We ran SevenNet-0 (machine-learned potential) on orthorhombic CsLiO6Ta2 in No. 25 and found that its unit cell volume is 192.1 Å³ and its number of formula units Z is 1.

When orthorhombic I3Sc in No. 63 is calculated with HSE06+D3, the unit cell volume (Z = 4) is 644.0 Å³ and the volume per atom is 40.25 Å³.

When orthorhombic Li3Se2TaTe2 in No. 35 is calculated with r²SCAN, the volume of the unit cell (16 atoms) is 535.8 Å³.

When monoclinic Mo6TaW in No. 6 is calculated with GGA-PBEsol, the cell volume is 125.2 Å³ and the number of formula units Z is 1.